First-principles data

BLYP predicts that α-NiS (remark: in its own antiferromagnetic order) has a total magnetic moment per formula unit of 0.00 μ_B.
HSE06 gives DyNi₂P₂ (space group I4/mmm) (remark: other calculations of this phase find no net moment) a total magnetic moment per formula unit of 5.01 μB.
r²SCAN gives Zr₄AlAs (space group I422) a magnetic moment of 0.00 μB/formula unit.
r2SCAN+rVV10 gives Te₂O₃F₂ (space group P1̄) a magnetic moment per formula unit of 0.00 μB.